Calculated properties

| Compound | Symmetry | Case | Method | Linear specific heat coefficient γ [mJ/(mol K²)] |
|---|---|---|---|---|
| Co2NiCu (100) surface | I-4m2 | 3.5 Å thick film | PBEsol+DMFT | 124.32 |
| TiCo2Si | Fm-3m | - | PBEsol+DMFT | 20.312 |
| TiNbGe2Si2 | C2 | - | PBEsol+DMFT | 4.416 |
| NiRhPdGa | F-43m | +2% biaxial strain in (001), no Poisson relaxation | PBEsol+DMFT | 33.696 |
| VTe2 | P63mc | +2.25% biaxial strain in the (0001) plane, other dimensions held | PBEsol+DMFT | 17.844 |
| Cu3AgPb2S4Se2 | P1 | - | PBEsol+DMFT | 20.95 |
| RuAl | P4/mmm | - | PBEsol+DMFT | 4.566 |
| CoNi3Al2 | Cm | - | PBEsol+DMFT | 21.306 |
| HfTiCSb | P-6m2 | on the lattice of HfZrCSb | PBEsol+DMFT | 6.512 |
| MoPO5 | C2/c | P = 6 GPa | PBEsol+DMFT | 28.196 |
| Ti2S | P6_3/mmc | with the lattice vectors of Zr2S | PBEsol+DMFT | 7.380 |
| Cd4Co | I4/m | (001) plane strained biaxially by +0.75% | PBEsol+DMFT | 6.985 |
| Nb3CoFe2 | P4/mmm | - | PBEsol+DMFT | 66.60 |
| MnFeGe2 | P4/mmm | with the lattice vectors of MnFeSi2 | PBEsol+DMFT | 12.240 |
| Cr3Si-type Mo3Si | - | - | PBEsol+DMFT | 4.964 |
| Mo4CP | I422 | - | PBEsol+DMFT | 11.766 |